{"formula": "VLuO4", "sg": "P4/nbm, no. 125", "xc": "r²SCAN", "mean Bader atomic volume of lutetium [Å3]": 11.5, "mean Bader atomic volume of vanadium [Å3]": 6.7, "mean Bader atomic volume of oxygen [Å3]": 12.2}
{"formula": "AgKP2O6", "sg": "P2_1/c, no. 14", "xc": "r²SCAN", "mean Bader atomic volume of potassium [Å3]": 19.9, "mean Bader atomic volume of silver [Å3]": 21.0, "mean Bader atomic volume of phosphorus [Å3]": 3.0, "mean Bader atomic volume of oxygen [Å3]": 16.3}
{"formula": "Li2CaSi", "sg": "Pmmn", "xc": "r²SCAN", "mean Bader atomic volume of lithium [Å3]": 4.1, "mean Bader atomic volume of calcium [Å3]": 16.6, "mean Bader atomic volume of silicon [Å3]": 58.3}
{"formula": "Ba2TiTaS6", "sg": "R-3m", "xc": "r²SCAN", "mean Bader atomic volume of barium [Å3]": 26.4, "mean Bader atomic volume of titanium [Å3]": 9.0, "mean Bader atomic volume of tantalum [Å3]": 11.9, "mean Bader atomic volume of sulfur [Å3]": 26.5}